When zinc silicon nitride in I4̄2d is calculated with r²SCAN, the magnetic moment per atom is 0.00 μB per atom.
When rocksalt cesium fluoride (1 GPa) is calculated with GGA-PBEsol, the electron effective mass is 0.39 m0.
We ran GFN1-xTB (tight binding) on B₄P₂AsSb in Pmm2 (ε = +2% along [001], all other strain components zero) and found that its wavenumber of the lowest-lying optical phonon at the Brillouin zone centre (negative if imaginary) is 114.3 cm-1.
When Tm₅CuHg₂ in I4/mcm is calculated with r²SCAN, the mean atomic volume is 24.7 Å^3/atom.
We ran an optimally tuned hybrid (PBE-based) on LiInP₂Se₆ in P3̄1c and found that its optimally tuned short-range exact-exchange fraction is 34.2 % and its position variance ⟨r²⟩ − ⟨r⟩² of the tuning Wannier function is 4.39 Å².
When BaCl2 in Pnma (-2.4% biaxial strain in the (001) plane) is calculated with PBE+D3(BJ), the computed minimum vertical band gap is 4.815 eV.
When TlAuSe₂ in P4/mbm is calculated with HSEsol, the crystallographic density Dx is 8.73 g/cm3 and the energy relative to competing phases is 2 meV atom⁻¹.
We ran QSGW on NaLi₂NbSe₄ in C2 and found that its minimum vertical gap Eg,dir in qsGW is 2.64 eV.